Calculated properties

[r²SCAN+rVV10] KNa2CeCl8 in P2/m, monoclinic: energy above hull = 80 meV/atom, cohesive energy = 3.51 eV/atom, density = 2.47 g/cm³
[r²SCAN+rVV10] CuAl2Se3I in Cm, monoclinic: energy above hull = 28 meV/atom, cohesive energy = 3.81 eV/atom, density = 4.58 g/cm³, formation energy with spin-orbit coupling = -0.777 eV/atom
[r²SCAN+rVV10] InOBr (indium oxybromide) in Pmmn, orthorhombic: energy above hull = 0.0 meV/atom, cohesive energy = 3.84 eV/atom, density = 5.49 g/cm³
[r²SCAN+rVV10] C4H7NO6P2S2 in P-1, triclinic: energy above hull = 165 meV/atom, cohesive energy = 4.59 eV/atom, density = 2.09 g/cm³
[r²SCAN+rVV10] C11H5AuCl2F5N in P-1: energy above hull = 318 meV/atom, cohesive energy = 4.91 eV/atom, density = 2.69 g/cm³, formation energy with spin-orbit coupling = -0.424 eV/atom
[r²SCAN+rVV10] C20H36BrCuN4 in I-4m2, tetragonal: energy above hull = 157 meV/atom, cohesive energy = 4.33 eV/atom, density = 1.26 g/cm³
[r²SCAN+U] Rb2InPuCl6 in P21/c, monoclinic: energy above hull = 38 meV/atom, density = 3.59 g/cm³
[r²SCAN] Pb2MoO3F4 in Cc, monoclinic: energy above hull = 0.0 meV/atom, cohesive energy = 4.69 eV/atom, density = 7.22 g/cm³, formation energy with spin-orbit coupling = -2.287 eV/atom
[r²SCAN] Dy3Si2O6Cl5 in C2/m, monoclinic (remark: 4f levels left out): energy above hull = 0.0 meV/atom, density = 4.39 g/cm³
[r²SCAN] InGaTeO6 in P-31c: energy above hull = 14 meV/atom, cohesive energy = 4.34 eV/atom, density = 6.59 g/cm³, formation energy with spin-orbit coupling = -1.605 eV/atom
[r²SCAN] Eu3NbO7 in P-1: energy above hull = 0.0 meV/atom, cohesive energy = 6.16 eV/atom, density = 7.20 g/cm³
[r²SCAN+rVV10] Fr2KScCl6 in Fm-3m, cubic: energy above hull = 0.0 meV/atom, density = 3.86 g/cm³, formation energy with spin-orbit coupling = -2.467 eV/atom